Within PET-OMat-S (machine-learned potential), monoclinic InAg$_2$Sn$_4$ in C2/m (remark: without LO-TO splitting) is found to have a highest zone-center phonon of 132 cm-1.
tetragonal cobalt disilicide in I4/mcm (pressurized to 3 GPa) was studied in PET-OMAD-S (machine-learned potential) (remark: without LO-TO splitting), where its highest zone-center phonon equals 436 cm-1.
Within HSE06+D3, hexagonal YHBrI in P6$_3$mc (pressurized to 2 GPa) (remark: without LO-TO splitting) is found to have a highest zone-center phonon of 1081 cm-1.
Within DFT-r2SCAN, CrB-type niobium monoboride (biaxially strained by +4.5% in the (010) plane, cell otherwise fixed) (remark: without LO-TO splitting) is found to have a highest zone-center phonon of 505 cm-1.